NiBa (space group P63/mmc)
functional: r2SCAN meta-GGA
cell volume: 108.4 Å³
number of formula units Z: 2

Ag2HgSnSe4 (space group Pmn21)
functional: DFT (PBEsol)
volume of the unit cell (Z = 2): 436.8 Å³
volume per atom: 27.30 Å³

AlWTaTi (space group Pmmm)
functional: rMS-RPBEl
cell volume (4 atoms): 65.24 Å³
volume per atom: 16.31 Å³

InCrI6 (space group C2)
functional: r2SCAN+U+rVV10
unit cell volume (Z = 2): 591.5 Å³

Ru3Ta (space group Pm-3m)
functional: DFT (PBEsol)
conventional cell volume (4 atoms): 57.35 Å³

La5Pd (space group Cmmm)
functional: r2SCAN meta-GGA
volume of the conventional unit cell: 401.0 Å³
number of atoms in the cell: 12

AlAgPtY3Mg3 (space group P-6)
functional: r2SCAN meta-GGA
cell volume (9 atoms): 205.6 Å³
volume per atom: 22.85 Å³

InCuNiTi (space group F-43m)
functional: DFT (PBEsol)
unit cell volume (Z = 4): 226.3 Å³

Al2EuGe (space group Pnma)
functional: PBE+U
unit cell volume: 359.4 Å³
number of formula units Z: 4
volume per atom: 22.46 Å³

Hg3MgO4 (space group P3m1)
functional: MACE-MPA-0 (machine-learned potential)
volume of the unit cell: 134.4 Å³
number of formula units Z: 1

TiMn2Rh4Sb3 (space group Imm2)
functional: r2SCAN+rVV10
unit-cell volume (20 atoms): 349.0 Å³

Cs3NaPb4 (space group Cmcm)
functional: r2SCAN meta-GGA
conventional cell volume: 1444 Å³
number of formula units Z: 4

Hf4CO (space group Imma)
functional: DFT (PBEsol)
volume of the unit cell: 368.6 Å³
number of atoms in the cell: 24

TlGaSe2 (space group R-3m)
functional: DFT (PBEsol)
cell volume V (hexagonal axes, Z = 3): 282.6 Å³

Nb2TiAg2O6F4 (space group Pc)
functional: r2SCAN meta-GGA
unit-cell volume (Z = 2): 380.1 Å³
volume per atom: 12.67 Å³

YMn2Sb2 (space group P-3m1)
functional: DFT (PBEsol)
volume of the conventional unit cell: 114.1 Å³
number of atoms in the cell: 5
volume per atom: 22.81 Å³

Ni3(PO4)2 (nickel phosphate) (space group Cmce)
functional: r2SCAN+U
conventional cell volume (52 atoms): 502.8 Å³

BaRu2Sb2 (space group I4/mmm)
functional: revTPSS
cell volume V: 234.9 Å³
number of atoms in the cell: 10
volume per atom: 23.49 Å³

C4Cl4S3 (space group P-1)
functional: DFT-LDA
volume of the unit cell: 406.7 Å³
number of atoms in the cell: 22

AlGaIn3P2As3 (space group Cm)
functional: DFT-LDA
conventional cell volume (20 atoms): 484.7 Å³

In3Al3P4As2 (space group P3m1)
functional: r2SCAN meta-GGA
conventional cell volume: 285.9 Å³
number of atoms in the cell: 12
volume per atom: 23.82 Å³

Cu7Hg (space group Fm-3m)
functional: r2SCAN meta-GGA
unit cell volume: 407.9 Å³
number of atoms in the cell: 32
volume per atom: 12.75 Å³

GaAl6N3As4 (space group R3m)
functional: r2SCAN meta-GGA
cell volume V (hexagonal axes, Z = 3): 722.1 Å³

Zn7Cu16PbGe7SiS32 (space group P1)
functional: r2SCANh
cell volume V: 1211 Å³
number of formula units Z: 1